DFT results

When PuPaNa2S4 [No. 10] is calculated with r²SCAN, the bulk resistivity times mean free path along the axis where the product is largest is 238 ×10⁻¹⁶ Ω m² and the degree of spin polarization of the current is 100 %.
When Au2CsAsSe4 [No. 23] is calculated with r²SCAN+rVV10, the density of states effective mass for electrons is 1.1 m_0, the conduction-band effective DOS at 300 K is 2.8e+19 per cm³, the energy separation to the next conduction band is 1.47 eV, the hole effective mass is 0.72 m_0, the density-of-states mass md* for holes is 0.87 m_0 and the effective density of states in the valence band at 300 K is 2.1e+19 per cm³.
When T2-W5SiB2 is calculated with r²SCAN, the bulk elastic modulus is 323 GPa.
When SnHg2SiP4 [No. 82] is calculated with HSE06, the calculated minimum direct band gap is 1.173 eV.
When InSc2B2N5 [No. 2] is calculated with N12, the cell volume per atom is 10.6 Å^3/atom.
We ran LC-ωPBE on MoGaOI4 [C2] and found that its highest spin moment of any atom is 0.695 Bohr magnetons.
When the (001) surface of MgRuO4 [P21/c] (5.0 Å film) is calculated with MS0, the surface ionization energy is 5.69 eV.
We ran HSE06 with spin–orbit coupling on hole-type charge carriers in TeSe2 [No. 166] and found that its largest ratio of power factor to scattering time at 300 K is 30 ×10¹⁰ W/(m K² s), its largest ratio of power factor to scattering time at 600 K is 60 ×10¹⁰ W/(m K² s) and its largest ratio of power factor to scattering time at 900 K is 96 ×10¹⁰ W/(m K² s).